First-principles data

Crystal	Symmetry	Case	Method	Remark	Result
Cs5BiMo4O16	C2/c	antisite bismuth on the molybdenum sublattice, site 8f at 0.21 0.31 0.64	r²SCAN with HSE06 band edges	-	(3+/2+) triple donor level below the conduction band 4.05 eV; (0/1−) acceptor level above the valence band 1.90 eV; (0/1−) acceptor level below the conduction band 2.97 eV
CaMgSi2O6 diopside	-	silicon monovacancy	HSE06 hybrid DFT	-	(2+/1+) double donor level below the conduction band 6.75 eV; (1+/0) donor level above the valence band 2.05 eV; (1+/0) donor level below the conduction band 4.96 eV; (0/1−) acceptor level above the valence band 2.30 eV; (0/1−) acceptor level below the conduction band 4.71 eV
Ba4B2ON4	Cmce	cobalt dopant on a barium site, site 8f at 0 0.19 0.31	r²SCAN with HSE06 band edges	-	(2+/1+) double donor level below the conduction band 3.67 eV; (1+/0) donor level above the valence band 1.40 eV; (1+/0) donor level below the conduction band 2.60 eV; (0/1−) acceptor level above the valence band 2.29 eV; (0/1−) acceptor level below the conduction band 1.71 eV
CdZnTe2	R3m	aluminum dopant on a zinc site	r²SCAN+rVV10 with HSE06 band edges	-	(1+/0) donor level below the conduction band 0.02 eV
BiSnSbO6	P-31c	antisite tin on the antimony sublattice	r²SCAN with HSE06 band edges	-	(0/1−) acceptor level below the conduction band 3.39 eV
Ba2YTaO6	I4/m	N on O's site, site 4e at 0 0 0.26	r²SCAN with HSE06 band edges	-	(3+/2+) triple donor level below the conduction band 4.27 eV; (2+/0) transition level above the valence band 1.60 eV; (2+/0) transition level below the conduction band 3.46 eV; (0/1−) acceptor level above the valence band 1.99 eV; (0/1−) acceptor level below the conduction band 3.07 eV
okayamalite (Ca2SiB2O7)	-	nitrogen dopant on an oxygen site, site 8f at 0.08 0.18 0.81	r²SCAN with HSE06 band edges	-	(2+/1+) double donor level below the conduction band 7.10 eV; (1+/0) donor level above the valence band 1.11 eV; (1+/0) donor level below the conduction band 6.61 eV; (0/1−) acceptor level above the valence band 2.59 eV; (0/1−) acceptor level below the conduction band 5.13 eV
monoclinic AlNbO4	-	nitrogen dopant on an oxygen site, site 4i at 0.27 0 0.17	r²SCAN with HSE06 band edges	-	(3+/2+) triple donor level below the conduction band 4.28 eV; (2+/1+) double donor level above the valence band 1.30 eV; (2+/1+) double donor level below the conduction band 3.37 eV; (1+/1−) transition level above the valence band 1.76 eV; (1+/1−) transition level below the conduction band 2.91 eV
MgCd2ZnO4	Imma	lithium dopant on a cadmium site, site 4a at 0 0 0	r²SCAN with HSE06 band edges	further charges may be stable	(1+/1−) transition level below the conduction band 1.75 eV
NaPbB5O9	P21/c	lead monovacancy	HSE06 hybrid DFT	-	(1−/2−) double acceptor level below the conduction band 4.31 eV
ZnGa3ON3	P1	Ga on Zn's site, site 1a at 0.49 0.5 0.5	r²SCAN with HSE06 band edges	-	(1+/0) donor level below the conduction band 0.03 eV
alpha-Ga4GeO8	-	oxygen interstitial	r²SCAN with HSE06 band edges	-	(2+/1+) double donor level below the conduction band 3.85 eV; (1+/0) donor level above the valence band 1.49 eV; (1+/0) donor level below the conduction band 2.76 eV; (0/2−) transition level above the valence band 2.49 eV; (0/2−) transition level below the conduction band 1.75 eV
MgAl2TiO6	R3	cobalt dopant on a magnesium site	r²SCAN with HSE06 band edges	-	(3+/2+) triple donor level below the conduction band 4.82 eV; (2+/1+) double donor level above the valence band 1.22 eV; (2+/1+) double donor level below the conduction band 4.02 eV; (1+/0) donor level above the valence band 2.49 eV; (1+/0) donor level below the conduction band 2.75 eV
WN2	Fd-3m	Nb on W's site	r²SCAN with HSE06 band edges	-	(0/1−) acceptor level below the conduction band 1.03 eV
beta-Ga2O3	-	hafnium dopant on a gallium site, site 4i at 0.34 0 0.19	r²SCAN with HSE06 band edges	further charges may be stable	(1+/0) donor level below the conduction band 0.03 eV
zinc-blende GaAs	F-43m	interstitial Ag	r²SCAN with HSE06 band edges	-	(1+/0) donor level below the conduction band 0.01 eV
HgCd2Te2Se	Cmc21	mercury monovacancy	HSE06 hybrid DFT	-	(2+/0) transition level below the conduction band 0.84 eV; (0/2−) transition level above the valence band 0.54 eV; (0/2−) transition level below the conduction band 0.47 eV
trigonal Te	-	copper interstitial	HSE06 hybrid DFT	-	(1+/0) donor level below the conduction band 0.00 eV
Ba4Bi2O	I4mm	F on O's site	r²SCAN+rVV10 with HSE06 band edges	-	(1+/0) donor level below the conduction band 0.01 eV
Cu2HgO4	I41/a	chromium dopant on a copper site	r²SCAN with HSE06 band edges	further charges may be stable	(3+/2+) triple donor level below the conduction band 1.48 eV; (2+/1+) double donor level above the valence band 0.63 eV; (2+/1+) double donor level below the conduction band 0.97 eV